Calculated properties

| Compound | Symmetry | System | Theory | Remark | Result |
|---|---|---|---|---|---|
| Ba2CuIO6 | I4/mmm | - | DFT (r2SCAN) | - | mean Bader charge (Ba) 1.61 e; mean Bader charge (Cu) 1.01 e; mean Bader charge (I) 3.23 e; mean Bader charge (O) -1.24 e |
| Cs2MnSnTe4 | Fddd | - | r2SCAN+rVV10 | - | largest spin moment within a sphere 4.37 μB |
| SrSn5Te6 | C2/m | (010) surface, d_slab = 13.5 Å | HISS | - | surface electron affinity 4.21 eV |
| TiNi4P2 | P42/mnm | (001) surface, d_slab = 7.0 Å | r2SCAN+rVV10 | - | density of states within about 0.2 eV of the Fermi level 0.808 states/eV per atom |
| Sc2HfTaN4 | P2/m | - | DFT (r2SCAN) | - | elastic constant (C11) 496 GPa; elastic constant (C12) 135 GPa; elastic constant (C13) 152 GPa; elastic constant (C22) 493 GPa; elastic constant (C23) 157 GPa; elastic constant (C33) 474 GPa |
| gamma-Si3N4 | - | temp. 300 K | DFT (r2SCAN) | - | frequency below which heat is carried in 100 nm grains (50%) 271 cm-1; frequency below which heat is carried in 100 nm grains (90%) 543 cm-1 |
| inverse perovskite Sr3GeO | Pnma | - | r2SCAN with independent particles and HSE06's gap, where absorption reaches 1 per μm | - | photon energy at which absorption reaches 1 per μm 0.81 eV |
| AgCuAl2O4 | P-6m2 | O-site vacancy (V_O), 2g (0, 0, 0.18) | r2SCAN with HSE06 band edges | further charges may be stable | zero phonon line (electron capture at charge +1) 1.60 eV; relaxation energy (electron capture at charge +1) 0.50 eV; mean phonon energy (electron capture at charge +1) 54 meV; classical barrier to nonradiative capture (electron capture at charge +1) 0.61 eV; emission peak if radiative (electron capture at charge +1) 1.10 eV; emission width at 300 K (electron capture at charge +1) 0.44 eV |
| SnSi2As4 | P-42m | - | DFT (r2SCAN) | - | quadrupole coupling size (As) 70.1 MHz; highest NQR line (As) 35.0 MHz |
| La2Sn2O7 | Fd-3m | - | hybrid DFT (HSE06) | - | electronic permittivity 3.98; refractive index 1.99; birefringence 0.000; reflectance below the gap 0.110; electronic polarisability 18.4 Å³ per formula unit |
| Sr3Pd2Cu2Ge4 | Immm | - | DFT (r2SCAN) | - | interband ε2 (3 eV) 7.2; interband ε2 (5 eV) 6.3 |
| Sc5Pd6In | Immm | - | DFT (r2SCAN) | - | resistivity times mean free path along worst axis 16.4 ×10⁻¹⁶ Ω m² |
| SrHg(110) grown on cubic C(100), coincidence cell 2 | - | - | r2SCAN+rVV10 | - | shortest distance across 2.29 Å |
| ScFeRhIr | F-43m | - | DFT (r2SCAN) | - | colour CIELAB (L*) 79; colour CIELAB (a*) 2; colour CIELAB (b*) 0.00; colour CIELAB (C*) 2 |
| Fd-3m LiZn(100) on Pmc21 AlGaN2(010) [wurtzite (10-10)] | - | - | r2SCAN+rVV10 with HSE06 band edges | this method failed a lab check: a barrier's change between two metals on one substrate | electron barrier 2.10 eV; hole barrier 2.29 eV |
| C32H30Ag2N4O8 | P-1 | - | r2SCAN+rVV10 | - | energy above hull 186 meV/atom; cohesive energy 5.04 eV/atom; density 1.97 g/cm³ |
| Al4CN2O | I-42m | - | hybrid DFT (HSE06) | - | calculated widest gap near the Fermi level 3.018 eV; calculated gap between filled and empty levels 3.018 eV |
| PtPdAgGa | P4mm | - | DFT (r2SCAN) | - | formation energy -0.45 eV/atom |
| half-Heusler HfRhSb | - | - | SevenNet-l3i5+D3(BJ) (machine-learned potential) | - | formation energy -0.95 eV/atom |
| C9H11N3O3S2 | P-1 | - | hybrid DFT (HSE06) | - | calculated band gap 4.15 eV |
| Tl2SnO3 | Pnma | - | DFT (r2SCAN) | - | highest phonon frequency 581 cm-1; mean phonon frequency 246 cm-1; Debye temperature of the mean phonon frequency 472 K; widest phonon gap 6 cm-1; zero point energy 45.8 meV/atom; isochoric specific heat at 298 K 0.223 J/(g K) |
| BaTb2ZnO5 | Pnma | - | DFT (r2SCAN) | - | static dielectric constant 19.5 |
| Ru3NiSi2 | P-4m2 | - | DFT-PBEsol | - | density of states within about 0.2 eV of the Fermi level 1.050 states/eV per atom; elastic constant C11 248.9 GPa; elastic constant C12 248.9 GPa; elastic constant C13 172.0 GPa; elastic constant C33 326.7 GPa; elastic constant C44 15.42 GPa |
| Pb5MgSe3Te3 | P3m1 | under biaxial strain of -4.5% in the (11-20) plane | r2SCAN0 | - | calculated band gap 1.18 eV |